Simulation summary

F8RaY2 in C2/m
functional: r²SCAN
cell volume V: 317.7 Å³
number of formula units Z: 2
volume per atom: 14.44 Å³

Mo5Ti3 in P4/mmm
functional: GGA-PBEsol
cell volume (8 atoms): 122.3 Å³
volume per atom: 15.29 Å³

RuPd2Ni3Si3 in Amm2
functional: revPBE
cell volume V: 231.4 Å³
number of formula units Z: 2

Al3MoTi2 in P2/m
functional: EAM (force field)
conventional cell volume (6 atoms): 104.7 Å³

Mo3Ti in Immm
functional: HSE06
unit cell volume (Z = 2): 123.4 Å³

RuTa3 in P4/mmm
functional: GGA-PBEsol
conventional cell volume (Z = 1): 66.08 Å³

GaAl2PSb2 in Cm
functional: r²SCAN
unit cell volume: 311.6 Å³
number of atoms in the cell: 12

Ba2InScTe5 in Cmc21
functional: r2SCAN+rVV10
unit cell volume: 1266 Å³
number of atoms in the cell: 36

NaO5PtS in C2/c
functional: r²SCAN
cell volume (32 atoms): 426.2 Å³
volume per atom: 13.32 Å³

Mg3Be2SiON4 in P3m1
functional: r²SCAN
cell volume V (11 atoms): 89.65 Å³

RuCuBC in Amm2
functional: PET-OMat-S (machine-learned potential)
volume of the conventional unit cell (Z = 2): 73.82 Å³

FeZn4Zr5 in P4/mmm
functional: r2SCAN+rVV10
unit cell volume (Z = 1): 178.3 Å³

FeKO2 in P3121
functional: HSE06
conventional cell volume: 191.4 Å³
number of formula units Z: 3

RbIn3I4 in Cmmm
functional: SevenNet-0 (machine-learned potential)
cell volume: 762.0 Å³
number of formula units Z: 2

AlK3P2 in Ibam
functional: GGA-PBEsol
conventional cell volume: 680.8 Å³
number of formula units Z: 4
volume per atom: 28.37 Å³

CoHf3 in Pm-3n
functional: GGA-PBEsol
volume of the conventional unit cell (Z = 2): 143.7 Å³

CaHfO5Si in C2/c
functional: GGA-PBEsol
unit cell volume (32 atoms): 402.2 Å³

CoTi2 in I4/mcm
functional: GGA-PBEsol
unit cell volume: 172.1 Å³
number of atoms in the cell: 12
volume per atom: 14.34 Å³

Al4CuGe2Y in R-3m
functional: HSE06
conventional cell volume (hexagonal axes): 451.9 Å³
number of atoms in the cell: 24

Hf9Re4B in P63/mmc
functional: r²SCAN
conventional cell volume: 523.6 Å³
number of atoms in the cell: 28

FGeKO3Sr in P-6m2
functional: SevenNet-0 (machine-learned potential)
unit-cell volume (Z = 1): 140.1 Å³

AgS2 in C2/m
functional: r2SCAN+rVV10
volume of the conventional unit cell (Z = 4): 250.9 Å³

Cu3Au-type InMg3
functional: r2SCAN+SOC
unit cell volume: 88.83 Å³
number of formula units Z: 1
volume per atom: 22.21 Å³

CdHg2Te5Zn2 in R3m
functional: vdW-DF3-opt2
unit cell volume (hexagonal axes): 983.5 Å³
number of formula units Z: 3

L10 NiZn in P4/mmm
functional: GGA-PBE
cell volume V (2 atoms): 24.14 Å³

half-Heusler FeNbSb
functional: r2SCAN+rVV10
volume of the unit cell (12 atoms): 206.3 Å³

Ga4Mo in Im-3m
functional: r²SCAN
unit cell volume (10 atoms): 198.7 Å³

AlIn2NP2 in Imm2
functional: MACE-MPA-0 (machine-learned potential)
volume of the unit cell (Z = 2): 238.4 Å³

CaSrZn in P4/nmm
functional: mBEEF
volume of the conventional unit cell: 219.0 Å³
number of atoms in the cell: 6
volume per atom: 36.50 Å³

Co2RhRu in P4/mmm
functional: GGA-PBE
unit cell volume: 49.16 Å³
number of formula units Z: 1

FeO3Ti in Cc
functional: r2SCAN+U+rVV10
conventional cell volume (Z = 4): 208.8 Å³

Ge2O3Te in Ima2
functional: r²SCAN
cell volume (Z = 4): 536.2 Å³